{"formula": "Ca₂SCl₂", "sg": "R3̄m", "xc": "vdW-DF-C09", "volume of the conventional unit cell (hexagonal axes) [Å³]": 372.8, "number of formula units Z": 3}
{"formula": "CaRh₂As₂", "sg": "I4/mmm", "xc": "r2SCAN meta-GGA", "volume of the conventional unit cell [Å³]": 180.2, "number of atoms in the cell": 10, "volume per atom [Å³]": 18.02}
{"formula": "BaSc₂As₂", "sg": "I4/mmm", "xc": "optB86b-vdW", "volume of the conventional unit cell (10 atoms) [Å³]": 262.2}
{"formula": "FeNi₂Bi", "sg": "Pmna", "xc": "r²SCAN+rVV10", "volume of the conventional unit cell [Å³]": 1384, "number of formula units Z": 20, "volume per atom [Å³]": 17.30}